Computed values

Task: estimate the rVV10 result for SrPbCu$_2$O$_2$S$_2$ (P3m1, #156).
Answer: unit cell volume (8 atoms) 150.9 Å³

Task: estimate the r2SCAN+rVV10 result for 1T-hafnium diselenide.
Answer: volume of the conventional unit cell (Z = 1) 75.66 Å³

Task: estimate the r2SCAN result for Rb2KOsO4 (I4/mmm).
Answer: unit-cell volume 309.0 Å³, number of formula units Z 2 and volume per atom 19.31 Å³

Q: What does PBEsol give for Pb$_6$SiC$_5$ (Cm, #8)?
A: The cell volume (Z = 2) is 497.3 Å³.

Q: What does r2SCAN give for Pb$_2$ZrNbO$_6$ (Fm$\bar{3}$m, #225)?
A: The volume of the conventional unit cell is 555.6 Å³ and the number of formula units Z is 4.

Q: What does r2SCAN+rVV10 give for TiBe13 (Fm-3c)?
A: The unit cell volume (112 atoms) is 963.2 Å³.

Q: What does rev-vdW-DF2 give for ordered Si$_{2.5}$Sn$_{0.5}$C$_2$ (R3m, #160)?
A: The volume of the unit cell (hexagonal axes, 30 atoms) is 401.4 Å³ and the volume per atom is 13.38 Å³.

Q: What does LDA give for ZrSSe (P2$_1$/m, #11)?
A: The cell volume is 135.4 Å³ and the number of formula units Z is 2.

Task: estimate the PBE result for Ta2VC3 (P-3m1).
Answer: unit cell volume (Z = 1) 63.24 Å³

Q: What does PBEsol+D3 give for cadmium diarsenide (I4$_1$22, #98)?
A: The volume of the conventional unit cell is 285.4 Å³ and the number of formula units Z is 4.

Q: What does optPBE-vdW give for CdYZn4 (P6/mmm)?
A: The unit cell volume (6 atoms) is 114.1 Å³ and the volume per atom is 19.01 Å³.

Q: What does r2SCAN+D3 give for A15 V$_3$Ge?
A: The cell volume is 104.2 Å³ and the number of formula units Z is 2.